DFT results

MgNi4O8 (R-3m, #166), start: r²SCAN by G₀W₀@r2SCAN → splitting of the conduction edge between the spins by G0W0 from r2SCAN 0.00 eV, splitting of the valence edge between the spins by G0W0 from r2SCAN 0.00 eV